Simulation summary

Sc3RuCoGa4 [P-6], -1.6% biaxial strain in the (0001) plane by DFT-r2SCAN → (0001) out-of-plane strain 1.951 %
B₇As₃Sb₄ [R3, No. 146], -2.4% (0001) biaxial strain by DFT-HSE06 → (0001) out-of-plane strain 0.638 %